Computed values

Crystal, Space group, Case, Theory, Remark, Result
Mg3S5SeZn3, P1, "under uniaxial strain of +2.4% in the [100] direction, other dimensions fixed", DFT-PBEsol, -, orientationally averaged effective hole mass (harmonic average) 0.517 mₑ; strain energy 3.455 meV/atom; uniaxial stress (tension positive) 2.291 GPa
InGa3Al2N6, C222, -, mBJ, -, orientationally averaged effective hole mass (harmonic average) 0.617 mₑ
trisodium phosphide, Pm-3m, -, WC, -, orientationally averaged effective hole mass (harmonic average) 1.424 mₑ; G_Hill 6.51 GPa; modulus of elasticity (Hill average) 16.89 GPa; C11 39.99 GPa; C12 0.87 GPa
ScPO4, P2/c, -, DFT-r2SCAN, -, orientationally averaged effective hole mass (harmonic average) 1.943 mₑ
Ti3SnO8, P2, -0.75% uniaxial strain along [100], DFT-PBEsol, -, orientationally averaged effective hole mass (harmonic average) 1.479 mₑ; strain energy 0.368 meV/atom; uniaxial stress (tension positive) -1.327 GPa
tetrafluorogermane, C2/c, -, rVV10, doubtful, orientationally averaged effective hole mass (harmonic average) 8.375 mₑ
Ag2AuCl6Na3, C2/m, -, DFT (LDA), doubtful, orientationally averaged effective hole mass (harmonic average) 2.070 mₑ
Cu2ZnSiS3Se, Cm, -, DFT-r2SCAN, -, orientationally averaged effective hole mass (harmonic average) 0.585 mₑ
TiSiO4, Pnc2, -, r²SCAN+D3(BJ)-ATM, -, orientationally averaged effective hole mass (harmonic average) 1.450 mₑ
scandium orthoniobate, P21/c, -, LAK, -, orientationally averaged effective hole mass (harmonic average) 2.835 mₑ
ordered Hf0.5Zr0.25Ti0.25Se2, C2/m, -, DFT-r2SCAN, -, orientationally averaged effective hole mass (harmonic average) 0.236 mₑ
Li2S6SiTl2, Cc, -, DFT-PBEsol, -, orientationally averaged effective hole mass (harmonic average) 1.105 mₑ; G_Hill 15.35 GPa; modulus of elasticity (Hill average) 38.55 GPa; isotropic Poisson ratio (VRH) 0.256; aggregate compressional wave velocity V_P 3.262 km/s